Simulation summary

[r2SCAN+rVV10] (10-1)-oriented KPrSiS4 surface (P2_1), terminated by Pr over S: outward relaxation of surface Pr atoms relative to the slab center = -0.35 Å
[r2SCAN+rVV10 with HSE06 band edges] BaNb2O6 (010) deposited on Sc2S3 (001): valence band step from Sc2S3 to BaNb2O6 = -2.78 eV, conduction band step from Sc2S3 to BaNb2O6 = -0.37 eV
[HSE] Hf4Nb3 (I4/mmm): lowest ω_opt(Γ) (< 0 if imaginary) = 30.34 1/cm
[r²SCAN] Sc8O2N (P-3m1) (remark: metallic, and in good metals electrons carry most of the heat): B/G = 2.09, longitudinal speed of sound = 6.32 km/s, v_t = 3.42 km/s, average speed of sound = 3.81 km/s, Debye temperature T_D = 425 K, κ_ph,min = 1.0 W m⁻¹ K⁻¹
[r²SCAN] FeCo3 (Immm): stiffness matrix element C44 = 68.4 GPa, stiffness matrix element C55 = 155 GPa, stiffness matrix element C66 = 154 GPa
[r²SCAN] Sc8In2AlGa (Imm2): ρ_calc = 4.324 g cm⁻³, average distance from each atom to its closest neighbor = 2.911 Å, a-axis length = 4.950 Å, b = 12.45 Å, cell length c = 8.550 Å, mean separation ⟨d⟩ between aluminum and its 11 closest neighbors = 3.113 Å
[r2SCAN+rVV10] Na4Au2BiSb (Amm2): heat of formation = -0.46 eV atom⁻¹
[r²SCAN] SrPt3Al9 (R32): imaginary part of the dielectric constant due to interband transitions at 3 eV = 21, imaginary part of the dielectric constant due to interband transitions at 5 eV = 7.2
[r2SCAN+rVV10] C14H10Li2O6 (P21/c): highest phonon frequency ω_max = 3516 1/cm, highest zone-centre LO frequency = 3516 1/cm, first moment of the normalized phonon density of states = 1020 1/cm, first-moment Debye temperature = 1957 K, widest phononic band gap = 1458 1/cm, zero-point energy correction = 189.7 meV/atom
[r2SCAN+rVV10] CsCuUS4 (P2_1/m): V_zz(Cs) = 6.19 ×10²¹ V/m², Cs-site field-gradient asymmetry parameter = 0.72, unsigned quadrupole coupling constant (QCC) of Cs = 0.513 MHz, highest zero-field quadrupole resonance frequency of the Cs nuclei = 0.104 MHz, V_zz(Cu) = -4.49 ×10²¹ V/m², Cu-site field-gradient asymmetry parameter = 0.74
[r²SCAN] SmAgF4 (P-6): average volume per atom = 13.5 Å3/atom
[GGA-PBEsol] Cs4KH5 (R-3m): calculated band-gap energy = 2.12 eV
[GGA-PBEsol] Ca2ZnO3 (Cc): average electron effective mass = 0.40 mₑ
[r²SCAN] YZrFe6B4 (Pmmm): site-resolved magnetic moment (Y) = -0.25 μ_B, site-resolved magnetic moment (Zr) = -0.37 μ_B
[GGA-PBEsol] Ta11Nb (C2/m), neutral tantalum monovacancy (VTa) (site 2 of 5), 36-atom simulation cell, Ta-rich chemical potentials: formation energy E_f = 3.28 eV
[r²SCAN] palladium tetrafluoride (Fdd2), ε_biax = +0.8% in the (001) plane: static dielectric constant κ = 5.0